DFT results

cubic FeCo₂Pb (Fm-3m, No. 225); r2SCAN; unit cell volume (16 atoms): 224.2 Å³; volume per atom: 14.01 Å³
rhombohedral Bi₃SbI₁₂ (R3, No. 146); PET-OMat-S+D3(BJ) (machine-learned potential); unit cell volume (hexagonal axes, Z = 3): 2001 Å³; volume per atom: 41.68 Å³
monoclinic B₂NP (Cm, No. 8); r2SCAN; unit cell volume: 77.59 Å³; number of formula units Z: 2
Ag3PS4 (Pmn21); r²SCAN+D4; unit cell volume: 335.3 Å³; number of formula units Z: 2
Ba2Al3InSe4Te4 (Pm); PET-MAD-S 1.6 (machine-learned potential); unit cell volume: 470.6 Å³; number of formula units Z: 1
hexagonal NbW₂MoS₈ (P-6m2, No. 187); r²SCAN+rVV10; unit cell volume (Z = 1): 221.2 Å³
hexagonal PtAg (P-6m2, No. 187); EAM (force field); unit cell volume: 30.95 Å³; number of atoms in the cell: 2; volume per atom: 15.48 Å³
hexagonal BaCaO₂ (P6₃/mmc, No. 194); HISS; unit cell volume: 134.2 Å³; number of formula units Z: 2
tetragonal CuHg₂AlTe₄ (I-4, No. 82); PBEsol; unit cell volume: 485.7 Å³; number of formula units Z: 2; volume per atom: 30.36 Å³
orthorhombic LuScMn₄C₄ (F222, No. 22); MACE-MPA-0 (machine-learned potential); unit cell volume: 436.8 Å³; number of atoms in the cell: 40
niningerite (magnesium sulfide); PBE; unit cell volume (8 atoms): 143.0 Å³
rhombohedral Dy₆TeO₁₂ (R-3, No. 148); r2SCAN; unit cell volume (hexagonal axes, 57 atoms): 770.6 Å³; volume per atom: 13.52 Å³
rhombohedral BePb₄S₅ (R-3m, No. 166); HSE06; unit cell volume (hexagonal axes): 701.9 Å³; number of atoms in the cell: 30; volume per atom: 23.40 Å³
tetragonal Cs₄OBrI (I4mm, No. 107); MACE-MPA-0 (machine-learned potential); unit cell volume (14 atoms): 640.5 Å³
hexagonal ScAuO₂ (P6₃/mmc, No. 194); AM05; unit cell volume: 108.9 Å³; number of formula units Z: 2
orthorhombic Hf₂TaSn (Ama2, No. 40); PET-OMat-S (machine-learned potential); unit cell volume: 331.6 Å³; number of atoms in the cell: 16
BAl3SbAs3 (P3m1); LDA; unit cell volume: 171.7 Å³; number of atoms in the cell: 8
rhombohedral Cd₄SSe₃ (R3m, No. 160); PBEsol; unit cell volume (hexagonal axes): 653.8 Å³; number of atoms in the cell: 24; volume per atom: 27.24 Å³
trigonal TiMoTaO₆ (P-31c, No. 163); MACE-MPA-0 (machine-learned potential); unit cell volume: 212.9 Å³; number of atoms in the cell: 18; volume per atom: 11.83 Å³
monoclinic HSI (P2₁, No. 4); r²SCAN+D4; unit cell volume: 148.4 Å³; number of atoms in the cell: 6
monoclinic CrSeO₄ (C2/c, No. 15); revPBE; unit cell volume (24 atoms): 391.5 Å³
monoclinic ZnNi₂O₃(O₂) (C2/m, No. 12); r²SCAN+U; unit cell volume (32 atoms): 413.4 Å³
LiSrIBr2 (P21/m); r²SCAN+rVV10; unit cell volume: 356.4 Å³; number of atoms in the cell: 10; volume per atom: 35.64 Å³
monoclinic Sn₂PtS₅Se (Cm, No. 8); PBE+D3(BJ); unit cell volume (18 atoms): 386.2 Å³